According to DFT (r2SCAN), Mg3SSe2 (space group Immm) (at 5 GPa) has an atomic volume of 18.3 Å^3/atom.